Compound  Symmetry  System  Method  Optical gap (lowest bright exciton) [eV]
BaNiO₃  P6₃mc, No. 186  (10-10) biaxial strain, ε = +1%  HSE06+BSE  2.681